At the r²SCAN+rVV10 level, PtRh3Te8 (space group C2/m) shows an energy above hull of 18 meV/atom, a cohesive energy of 4.09 eV/atom, a states at Fermi level of 0.42 per eV per atom, an unenhanced Sommerfeld coefficient of 11.8 mJ/(mol K²), a density of 8.70 g/cm³ and a formation energy with spin-orbit coupling of -0.445 eV/atom.
At the r2SCAN level, Sr₂CaPtO₆ (strontium calcium platinum oxide) (space group P2₁/c) shows a vibrational entropy (50 K) of 20 J/(mol K), a vibrational entropy (100 K) of 67 J/(mol K), a vibrational entropy (200 K) of 160 J/(mol K), a vibrational entropy (298 K) of 235 J/(mol K), a vibrational entropy (600 K) of 390 J/(mol K) and a vibrational entropy (1000 K) of 513 J/(mol K).
At the r2SCAN level, Y₂Ni₃IrGe₄ (yttrium nickel iridium germanide) (space group P4̄m2) shows an energy above hull of 15 meV/atom, a cohesive energy of 5.23 eV/atom, a states at Fermi level of 0.43 per eV per atom, an unenhanced Sommerfeld coefficient of 10.2 mJ/(mol K²), a density of 8.61 g/cm³ and a formation energy with spin-orbit coupling of -0.748 eV/atom.
According to PBEsol+DMFT, VRuPtAu intermetallic (space group Pmmm) (under biaxial strain of +1.5% in the (100) plane) has an electronic heat capacity coefficient γ of 19.928 mJ/(mol K²).